Calculated properties

Formula  Space group  System  Theory  Result
NaAlSi  #129  6 GPa  WC  density of states N(E) averaged over approximately E_F ± 0.2 eV 0.148 states/eV per atom
ZrTiSi2Ge2  #3  -  PET-OMat-S (machine-learned potential)  ΔE_f -0.48 eV/atom
delafossite copper indium oxide  #166  -  DFT (PBEsol)  bulk modulus B 135 GPa
NaPdIn  #129  -  DFT (r2SCAN)  ΔE_f -0.37 eV/atom